W2Be17 (space group R-3m)
functional: r2SCAN
unscreened free-carrier plasma energy ħω_p: 4.13 eV
minimum Drude plasma frequency over polarization directions: 4.08 eV
energy of the lowest plasmon mode: 20.77 eV
solar absorptance at zero transmittance: 43 %
VLT (10 nm film): 31 %
width of the hyperbolic frequency range: 0.00 eV

Mg5Pt6Sb (space group Immm)
functional: r2SCAN
unscreened free-carrier plasma energy ħω_p: 5.14 eV
minimum Drude plasma frequency over polarization directions: 3.71 eV
energy of the lowest plasmon mode: 17.30 eV
negative of the ratio of the real to the imaginary part of the permittivity at 633 nm: 0.30
solar absorptance at zero transmittance: 35 %
VLT (10 nm film): 28 %

Pt5GaP (space group P4/mmm)
functional: r2SCAN
Drude plasma frequency: 2.89 eV
RMS Fermi velocity: 5.92 ×10⁵ m/s
resistivity–mean free path product (ρλ): 38.4 ×10⁻¹⁶ Ω m²
lowest plasma frequency ωp: 2.75 eV
maximum plasma frequency: 3.16 eV
product of resistivity and electron mean free path along the most favourable axis: 32.1 ×10⁻¹⁶ Ω m²

Cs2PdS2 (space group Cmc21)
functional: evGW0@r2SCAN
calculated lowest direct band-gap energy E_dir: 3.036 eV

Rb2USb2Se6 (space group C2/m)
functional: r2SCAN+rVV10
average Bader volume of Rb: 29.5 Å3
average Bader volume of U: 21.1 Å3
average Bader volume of Sb: 22.3 Å3
average Bader volume of Se: 37.1 Å3

CuMgInTe3 (space group Cm), N on the Te site (N_Te), site 2a at 0.84 0 0.6, in the growth that favours it most
functional: r2SCAN+rVV10 with HSE06 band edges
defect formation energy at the valence band maximum (q = 0): 2.67 eV
defect formation energy at the valence band maximum (q = -1): 2.72 eV

Zr4N5H(100) slab (space group I4)
functional: r2SCAN
surface energy σ: 1.68 J/m2

AgCr3O8 (space group C2/m)
functional: r2SCAN+U
elastic modulus c46: 8.7 GPa

Sc3Ni2Ir (space group P-3m1)
functional: r2SCAN
3d orbital population per Sc atom (occupied states): 1.9
scandium 3d band centre (filled states only, Fermi level at zero): -2.48 eV
3d orbital population per Ni atom (occupied states): 8.9
nickel 3d band centre (filled states only, Fermi level at zero): -2.04 eV
5d orbital population per Ir atom (occupied states): 8.1
iridium 5d band centre (filled states only, Fermi level at zero): -3.14 eV

Sr6ZrO8 (space group Fm-3m)
functional: MACE-MPA-0 (machine-learned potential)
softest optical mode frequency at q = 0 (negative if unstable): 63.14 cm-1

Sc8CN3S4 (space group R-3m)
functional: r2SCAN
formation energy from the elements: -1.98 eV per atom

GdMgAu (space group P-62m)
functional: r2SCAN
remark: metallic, and in good metals electrons carry most of the heat
bulk-to-shear modulus ratio: 3.26
longitudinal sound velocity: 3.38 km s⁻¹
shear-wave speed cs: 1.58 km s⁻¹
vm: 1.77 km s⁻¹
T_Debye: 186 K
lower limit of lattice thermal conductivity: 0.45 W/m-K